Computed values

Crystal & Symmetry & Case & Functional & Isomer shift at Fe nuclei relative to bcc Fe [mm/s] & Fe Mössbauer ΔE$_{Q}$ [mm/s] & Electric field gradient V$_{zz}$ at Fe [×10²¹ V/m²] & EFG asymmetry parameter η at the Fe site \\
\hline
C19H14FeNO3Re & P-1 & 57Fe Mössbauer spectrum & r2SCAN+rVV10 & 0.39 & 1.83 & 10.9 & 0.12 \\